Na₂As₂Se₅ (C2/m) / r2SCAN+rVV10 / conventional cell volume (Z = 2): 470.0 Å³
In3BP4 (Amm2) / r2SCAN+D3(BJ) / conventional cell volume: 345.0 Å³ / number of formula units Z: 2
Sc₆GaAl₃ (P2₁/m) / r²SCAN / conventional cell volume (20 atoms): 404.8 Å³ / volume per atom: 20.24 Å³
beta-PbTeO₃ / r²SCAN / conventional cell volume: 345.2 Å³ / number of atoms in the cell: 20
HfCl₄ (P2/c) / PBE+D3(BJ) / conventional cell volume (10 atoms): 272.7 Å³
Sr₃YFeN₄ (P-6c2) / r²SCAN / conventional cell volume (18 atoms): 401.9 Å³
ErSCl (Pmmn) / PET-OMat-S+D3(BJ) (machine-learned potential) / conventional cell volume: 154.3 Å³ / number of formula units Z: 2 / volume per atom: 25.72 Å³
CdMg4Se5 (I-4m2) / SevenNet-0+D3(BJ) (machine-learned potential) / conventional cell volume: 529.6 Å³ / number of formula units Z: 2 / volume per atom: 26.48 Å³
CaTlO₆Cl (P312) / LDA / conventional cell volume: 111.0 Å³ / number of formula units Z: 1 / volume per atom: 12.34 Å³
La₃LuCo₄Si₄ (I4mm) / PBEsol (remark: doubtful: it relaxed to a cell whose proportions differ from the given one's by over 8%) / conventional cell volume (Z = 2): 439.3 Å³ / volume per atom: 18.31 Å³
MgInSnBi (P4mm) / r²SCAN / conventional cell volume (Z = 1): 107.7 Å³ / volume per atom: 26.93 Å³
In₄AlN₂Sb₃ (R3m) / PBEsol / conventional cell volume (hexagonal axes, Z = 3): 743.7 Å³ / volume per atom: 24.79 Å³
YAu2Sb (R3m) / r²SCAN / conventional cell volume (hexagonal axes, Z = 3): 290.3 Å³ / volume per atom: 24.19 Å³
Sc₃In₂N₅ (I4/mmm) / PBE / conventional cell volume (20 atoms): 243.6 Å³
Zr4O2SbS (P-6m2) / r²SCAN / conventional cell volume: 129.8 Å³ / number of atoms in the cell: 8
Ba₂SmGaS₅ (Ima2) / r²SCAN / conventional cell volume: 908.6 Å³ / number of atoms in the cell: 36
VCrB₂ (Pm) / SevenNet-0 (machine-learned potential) / conventional cell volume: 34.87 Å³ / number of atoms in the cell: 4
Rb₂AlGaSiGe (Cm) / PET-MAD-S 1.6 (machine-learned potential) / conventional cell volume: 716.4 Å³ / number of formula units Z: 4
C14 YOs2 (P63/mmc) / vdW-DF3-opt2 / conventional cell volume: 213.7 Å³ / number of atoms in the cell: 12
rock-salt ZrS / LDA / conventional cell volume (Z = 4): 134.3 Å³
Co₃NiSiGe (Pm) / PET-OMat-S (machine-learned potential) / conventional cell volume: 134.2 Å³ / number of formula units Z: 2
TaAlB (Cmcm) / r²SCAN / conventional cell volume (12 atoms): 149.3 Å³
CaNbSe₂ (P-1) / r2SCAN+rVV10 / conventional cell volume (16 atoms): 337.4 Å³ / volume per atom: 21.09 Å³
Al₄As₃P (P-43m) / PBE / conventional cell volume: 182.7 Å³ / number of formula units Z: 1